First-principles data

Task: estimate the r²SCAN result for Sn0.9Si0.1O2 on a 4H-SiC substrate (remark: a learned potential made the glass).
Answer: density of the insulating layer 5.418 g/cm3 and optical permittivity of the dielectric 3.654

Task: estimate the r²SCAN result for Mg2Ta2O7 on a 1L-WS2 substrate (remark: a learned potential made the glass; this method failed its lab check).
Answer: density of the insulating layer 5.993 g/cm3 and optical permittivity of the dielectric 3.487

Q: What does r²SCAN give for La0.6Ga0.4O1.5 on a 1L-WS2 substrate (remark: a learned potential made the glass; this method failed its lab check)?
A: The density of the insulating layer is 5.566 g/cm3 and the optical permittivity of the dielectric is 3.756.

Q: What does r²SCAN give for B2Hf2O7 on a 4H-SiC substrate (remark: a learned potential made the glass)?
A: The density of the insulating layer is 5.603 g/cm3 and the optical permittivity of the dielectric is 3.046.

Q: What does r²SCAN give for Hf0.8Y0.2O1.38N0.35 on a 4H-SiC substrate (remark: a learned potential made the glass)?
A: The density of the insulating layer is 8.505 g/cm3 and the optical permittivity of the dielectric is 4.667.

Task: estimate the r²SCAN result for La0.6Nb0.4O1.9 on a gallium nitride substrate (remark: a learned potential made the glass).
Answer: density of the insulating layer 5.578 g/cm3 and optical permittivity of the dielectric 4.333

Q: What does r²SCAN give for Hf0.9Ca0.1O1.16N0.5 on a 4H-SiC substrate (remark: a learned potential made the glass)?
A: The density of the insulating layer is 8.996 g/cm3 and the optical permittivity of the dielectric is 4.943.

Task: estimate the r²SCAN result for amorphous Zr0.9Al0.1O1.67N0.19 on Si (remark: a learned potential made the glass; this method failed its lab check).
Answer: density of the insulating layer 5.091 g/cm3 and optical permittivity of the dielectric 4.628

Task: estimate the r²SCAN result for Al0.7Zr0.3O1.2N0.3 on a germanium substrate (remark: a learned potential made the glass; this method failed its lab check).
Answer: density of the insulating layer 3.787 g/cm3 and optical permittivity of the dielectric 3.675

Task: estimate the r²SCAN result for B2Si2O7 on a 4H-SiC substrate (remark: a learned potential made the glass).
Answer: density of the insulating layer 1.89 g/cm3 and optical permittivity of the dielectric 2.02

Task: estimate the r²SCAN result for Ta0.8Dy0.2O2.3 on a 4H-SiC substrate (remark: a learned potential made the glass).
Answer: density of the insulating layer 7.283 g/cm3 and optical permittivity of the dielectric 3.947

Task: estimate the r²SCAN result for B0.6Al0.4O1.5 on a gallium nitride substrate (remark: a learned potential made the glass).
Answer: density of the insulating layer 2.106 g/cm3 and optical permittivity of the dielectric 2.210